MgCo2O4 (Fd-3m), electrons | PBEsol on HSE06 bands | density of states mass of all valleys at 300 K 3.0 m_e | effective density of states at 300 K 13 ×10¹⁹ per cm³ | modelled Seebeck coefficient at 1e18 per cm3 at 300 K -580 μV/K | modelled highest power factor at 300 K 47 μW/(cm K²) | electronic permittivity 5.30 | static permittivity 8.4